{"formula": "In1 N1 S3 Zn3", "sg": "R3m, #160", "xc": "r²SCAN+rVV10", "total magnetic moment per formula unit [μB]": 0.00}
{"formula": "Al4 Ni13 O28 Sb2 Si2", "sg": "C2/m, #12", "xc": "r²SCAN+U", "remark": "the magnetic order is undecided", "total magnetic moment per formula unit [μB]": 14.00}
{"formula": "MnNb2O6", "sg": "P42/mnm", "xc": "TASK", "remark": "other calculations of this phase find no net moment", "total magnetic moment per formula unit [μB]": 5.00}
{"formula": "trisodium orthoborate", "sg": "P6₃/m, #176", "xc": "r2SCAN meta-GGA", "total magnetic moment per formula unit [μB]": 0.00}
{"formula": "Ag1 Mn1 Si1", "sg": "F-43m, #216", "xc": "DFT (PBE)", "remark": "another spin order may be lower", "total magnetic moment per formula unit [μB]": 4.01}
{"formula": "Na1 P3 Rh5", "sg": "P4/nmm, #129", "xc": "r2SCAN meta-GGA", "total magnetic moment per formula unit [μB]": 0.00}
{"formula": "NaCl-type cerium monosulfide", "xc": "AM05", "total magnetic moment per formula unit [μB]": 0.00}
{"formula": "Ag2 F8 Fe1 Rb1", "sg": "P-1, #2", "xc": "r²SCAN+U", "total magnetic moment per formula unit [μB]": 0.00}
{"formula": "Ag1 Pb2 Sb1 Te4", "sg": "P4/mmm, #123", "xc": "r2SCAN meta-GGA", "total magnetic moment per formula unit [μB]": 0.00}
{"formula": "O4 V1 Zn2", "sg": "Imma, #74", "xc": "PBE+U", "total magnetic moment per formula unit [μB]": 0.00}
{"formula": "dicalcium cuprate", "sg": "Immm, #71", "xc": "optB86b-vdW", "remark": "in its own antiferromagnetic order", "total magnetic moment per formula unit [μB]": 0.00}
{"formula": "Gd3 O6 Sc1", "sg": "Cmc2₁, #36", "xc": "r2SCAN meta-GGA", "remark": "the magnetic order is undecided", "total magnetic moment per formula unit [μB]": 0.00}